- ScGe2(010) surface [Cmcm]: r2SCAN surface energy γ 1.10 J/m2